Hf₃Te₂ (001) [I4/mmm]/CdTe (110) [F4̄3m] interface; r2SCAN+rVV10 with HSE06 band edges (remark: this method failed a lab check: a barrier's change between two metals on one substrate); electron Schottky barrier: 0.05 eV; hole Schottky barrier: 1.24 eV
Y4Co3Zn (space group Pmm2); r²SCAN; avg. Bader charge (Y): 1.46 e; avg. Bader charge (Co): -1.49 e; avg. Bader charge (Zn): -1.38 e